{"formula": "francisite-type ErCu3O2(SeO3)2Cl", "xc": "r²SCAN+U", "Curie Weiss temperature without 4f moments [K]": 61}